[r²SCAN+rVV10] SrAs2O4 [C2]: electron affinity of an isolated layer = 1.89 eV, geometric thickness of one layer (without vdW radii) = 5.53 angstrom, layer strain upon isolation from the bulk = 0.2 %, interlayer d-spacing of the bulk = 8.77 angstrom, min. interlayer contact length = 3.53 angstrom